Computed values

Task: estimate the DFT (r2SCAN) result for ScBaO3 in Pm-3m.
Answer: polarised reflectance contrast ΔR at 633 nm 0 points, imaginary part of the interband dielectric function averaged over 800–2500 nm 3.1, volume-normalized absorption cross-section of a small spherical particle in water, averaged over λ = 700–1350 nm 30.0 μm² per μm³ and volume-normalized absorption cross-section of a small spherical particle in water, averaged over λ = 400–700 nm 7.1 μm² per μm³